First-principles data

compound; space group; theory; result
Zr3CuN; Cmcm, no. 63; r2SCAN; volume of the unit cell (20 atoms) 331.2 Å³
Rb2BaMo2O8; R-3m; r2SCAN; volume of the unit cell (hexagonal axes, Z = 3) 709.0 Å³
Sc2Ru3Cu3C2; P-4m2, no. 115; revPBE; "volume of the unit cell 133.5 Å³; number of formula units Z 1"
Nb6C3N; R3, no. 146; MACE-MPA-0 (machine-learned potential); volume of the unit cell (hexagonal axes, 30 atoms) 388.2 Å³
Ti4Cu9Ag3; Pm-3m; EAM (force field); volume of the unit cell (Z = 1) 233.9 Å³
Al5InAs6; P-31m, no. 162; PBEsol+D3(BJ); volume of the unit cell (12 atoms) 219.3 Å³
Gd3AgO5; R3m, no. 160; r²SCAN+rVV10; volume of the unit cell (hexagonal axes, 27 atoms) 423.4 Å³
AlTeI; Pnnm; r²SCAN+rVV10; "volume of the unit cell 431.3 Å³; number of atoms in the cell 12"
Y2CF2; P-3m1; r2SCAN; volume of the unit cell (Z = 1) 73.50 Å³
Zn15PtO12S4; Cm; r2SCAN; volume of the unit cell (Z = 2) 868.5 Å³
ScPd4Ag3; I4/mmm, no. 139; r2SCAN; volume of the unit cell (Z = 2) 259.5 Å³
GeSi4C5; Imm2, no. 44; PET-OMAD-S (machine-learned potential); "volume of the unit cell 212.8 Å³; number of formula units Z 2"
MoB2; P63/mmc; r2SCAN; "volume of the unit cell (12 atoms) 109.4 Å³; volume per atom 9.120 Å³"
As4S10; R3c; r2SCAN; "volume of the unit cell (hexagonal axes, Z = 6) 2701 Å³; volume per atom 32.16 Å³"
Fe5Co2Ni; Cmm2; PBEsol; "volume of the unit cell 173.8 Å³; number of formula units Z 2"
Rb4Ge(P2S6)2; C2/c; HSE06; volume of the unit cell (84 atoms) 2531 Å³